DFT results

## rhombohedral Mg₄Cu₂₀CdZn₁₅ (space group No. 166)
r²SCAN results
volume: 13 Å³/atom

## Nb2MoGa2 (space group P4/mbm)
r²SCAN results
elastic constant (C11): 268 GPa
elastic constant (C12): 193 GPa
elastic constant (C13): 129 GPa
elastic constant (C33): 291 GPa
elastic constant (C44): 145 GPa
elastic constant (C66): 110 GPa

## cubic ScZrNiIr (space group No. 216)
r²SCAN results
sizes of spin moments (with spin-orbit coupling, Ni): 0.47 μB

## orthorhombic RbCu₂VS₄ (space group No. 40), substitutional F impurity at the S site (F_S), 4b position, fractional coordinates 0.25, 0.3, 0.51, optimal growth conditions for forming the defect
r2SCAN with HSE06 band edges results
remark: further charges may be stable
formation energy with Fermi level at valence band top (charge +1): 0.08 eV
formation energy with Fermi level at valence band top (charge 0): 1.05 eV

## tetragonal Pd₅InAl₂ (space group No. 139)
r²SCAN results
remark: metallic, and in good metals electrons carry most of the heat
bulk over shear modulus: 3.18
longitudinal sound speed: 4.83 km/s
transverse sound speed: 2.27 km/s
mean sound speed: 2.56 km/s
Debye temperature: 308 K
minimum lattice thermal conductivity: 0.85 W/(m K)

## trigonal silver chromium diselenide (AgCrSe₂) (space group No. 164)
r²SCAN results
field gradient Vzz (Se): -0.34 ×10²¹ V/m²
field gradient's asymmetry (Se): 0.00

## CsMg2In2Cl7 (space group R32)
r2SCAN+rVV10 results
hole mass (in the ab plane): 2.8 m_e
hole mass (along c): 2.0 m_e

## tetragonal K₂ScBO₄ (space group No. 82)
HSE results
theoretical band gap: 5.5 eV

## monoclinic Cs₃MoBr₇ (space group No. 8)
r2SCAN+U+rVV10 results
energy of formation: -1.4 eV/atom

## CaGe2S4 (space group Pnma)
r²SCAN results
mean electron mass: 0.73 m_e

## rhombohedral LuSc₃O₆ (space group No. 146)
r²SCAN results
density: 5.56 g/cm³
energy above competing phases: 43 meV/atom
cohesive energy: 7.16 eV/atom

## triclinic C₆H₁₀N₃O₆PZn (space group No. 2), p-type carriers
r2SCAN + SOC results
remark: The holes are so heavy that they may hop rather than move in bands, which the calculation assumes
Seebeck coefficient at 900 K (doping 1e+18 per cm³): 772 μV/K
Seebeck coefficient at 900 K (doping 1e+19 per cm³): 574 μV/K
Seebeck coefficient at 900 K (doping 1e+20 per cm³): 375 μV/K
Seebeck coefficient at 900 K (doping 1e+21 per cm³): 170 μV/K

## orthorhombic Sr₂Pt₂Cu (space group No. 71)
r²SCAN results
density: 9.20 g/cm³
energy above competing phases: -2 meV/atom
cohesive energy: 4.49 eV/atom
states at Fermi level: 0.31 per eV per atom

## ScRh2Si3 (space group I4/mmm)
r²SCAN results
states at the Fermi level: 0.38 per eV per atom

## LaGaOSe2 (space group Aem2)
optB86b-vdW results
remark: doubtful: it includes the strain energy of another functional's geometry
energy of formation: -1.9 eV/atom

## monoclinic NiPd₃Au₇ (space group No. 8)
r²SCAN results
energy of formation: -0.1 eV/atom